Calculations on NbTi2Sr3O9 [P4/mmm] with DFT-LDA yield a unit cell volume of 178.7 Å³, a number of formula units Z of 1 and a volume per atom of 11.91 Å³.
Calculations on beta-silicon carbide with PET-OMat-S (machine-learned potential) yield a volume of the conventional unit cell (8 atoms) of 83.82 Å³ and a volume per atom of 10.48 Å³.